Computed values

At the LDA level, TiTa2B4 (Immm) shows a density of states within about 0.2 eV of the Fermi level of 0.181 states/eV per atom. At the r2SCAN+rVV10 level, In4NAs2Bi (R3m) (in the unit cell of In4NAs2Sb) shows a density of states within about 0.2 eV of the Fermi level of 0.134 states/eV per atom. At the WC level, Mg3Y3PtCuAl (P-6) (remark: doubtful) shows a density of states within about 0.2 eV of the Fermi level of 0.824 states/eV per atom. According to LDA, SnGa2ZnSr (Imm2) has a density of states within about 0.2 eV of the Fermi level of 0.198 states/eV per atom. According to LDA, In5PSb4 (R3m) has a density of states within about 0.2 eV of the Fermi level of 0.051 states/eV per atom. At the r²SCAN level, AlMnRuZr (F-43m) (uniaxially strained by -1.6% along [001]) shows a density of states within about 0.2 eV of the Fermi level of 0.819 states/eV per atom, a mean Fermi velocity of 2.706 10⁵ m/s, a spin polarisation near the Fermi level of -36.13 % and a largest spin moment on one atom of 3.328 μB. At the PBEsol level, Ga3NAs2 (P3m1) shows a density of states within about 0.2 eV of the Fermi level of 0.100 states/eV per atom. According to optB88-vdW, the (11-20) face of MoWTa2C4 (P3m1) (7.4 Å thick) has a density of states within about 0.2 eV of the Fermi level of 0.538 states/eV per atom. At the r²SCAN level, Al5Co4Mn (P4/mmm) (remark: doubtful) shows a density of states within about 0.2 eV of the Fermi level of 0.337 states/eV per atom, a spin polarisation near the Fermi level of 5.82 % and a largest spin moment on one atom of 2.811 μB. At the r2SCAN+SOC level, the (110) face of Mo3Nb2Ti (P4/mmm) (9.0 Å thick) shows a density of states within about 0.2 eV of the Fermi level of 0.988 states/eV per atom. According to HISS, L10 AlTi (uniaxially strained by -3% along [001]) has a density of states within about 0.2 eV of the Fermi level of 0.519 states/eV per atom, a mean Fermi velocity of 5.874 10⁵ m/s, an energy relative to the unstrained cell of 6.445 meV/atom and a uniaxial stress, positive in tension of -3.920 GPa. At the WC level, Cu2Nb5 (I4/mmm) shows a density of states within about 0.2 eV of the Fermi level of 0.969 states/eV per atom.